LiSe8 in C2/m by LDA -> cell volume V (Z = 2) 424.1 Å³
NaCl-type CdTe by LDA -> cell volume V (8 atoms) 210.4 Å³
GeO4Si in Cc by MACE-MPA-0 (machine-learned potential) -> unit cell volume 394.1 Å³, number of formula units Z 4, volume per atom 16.42 Å³
C4Hf3U in Pm-3m by PBEsol -> cell volume V (8 atoms) 103.3 Å³
C2TaZr in Pmmn by PBEsol -> unit cell volume 94.16 Å³, number of atoms in the cell 8
AgAsI6Li2 in R-3 by OFR2 -> cell volume (hexagonal axes, Z = 3) 917.6 Å³
Sn2GeTeSe3 in P1 by r2SCAN -> cell volume V (Z = 1) 191.1 Å³, volume per atom 27.29 Å³
Mg2Se4Si in I-42m by SevenNet-0 (machine-learned potential) -> volume of the unit cell (Z = 2) 385.4 Å³
LaZn5 in P6/mmm by PBEsol -> unit cell volume (Z = 1) 104.5 Å³
Al3As3Ga3PSb2 in Cm by PBEsol -> unit-cell volume (24 atoms) 580.4 Å³
Au2SiTe4 in I-42m by PET-OMat-S (machine-learned potential) -> cell volume V (14 atoms) 432.2 Å³, volume per atom 30.87 Å³
MgMo2O8Zn in P2 by LDA -> conventional cell volume 126.4 Å³, number of atoms in the cell 12
Hg2SeS in P-4m2 by PET-OMat-S (machine-learned potential) -> unit cell volume 115.5 Å³, number of formula units Z 1
heterogenite (CoHO2) in R-3m by PET-MAD-S 1.6 (machine-learned potential) -> volume of the unit cell (hexagonal axes, Z = 3) 90.38 Å³
InRu2Y3 in P4/mmm by PET-OMat-S (machine-learned potential) -> volume of the conventional unit cell 133.1 Å³, number of formula units Z 1
Ba2Ag3Zn4Al in P-4m2 by r2SCAN -> cell volume V 230.9 Å³, number of atoms in the cell 10
CdSnAsSb in I212121 by PET-MAD-S 1.6 (machine-learned potential) -> conventional cell volume 503.8 Å³, number of atoms in the cell 16
Eu3MgPt4 in P4/mmm by PET-OMat-S (machine-learned potential) -> unit-cell volume (8 atoms) 171.2 Å³
CdAu2Al in P4/mmm by SCAN+rVV10 -> unit-cell volume 67.17 Å³, number of atoms in the cell 4
CoPd2Pt2 in I4/mmm by MACE-MPA-0 (machine-learned potential) -> unit cell volume 146.8 Å³, number of formula units Z 2
Ti2GeSi3 in Pmmn by PBEsol -> volume of the conventional unit cell 172.2 Å³, number of formula units Z 2, volume per atom 14.35 Å³
Nb3Ti7 in Immm by r2SCAN -> cell volume 348.6 Å³, number of atoms in the cell 20
O8Ta3Ti in I-42m by r2SCAN -> volume of the conventional unit cell 254.4 Å³, number of formula units Z 2, volume per atom 10.60 Å³
AlAs2In3PSb in Amm2 by PET-OMat-S (machine-learned potential) -> unit cell volume 372.7 Å³, number of formula units Z 2, volume per atom 23.30 Å³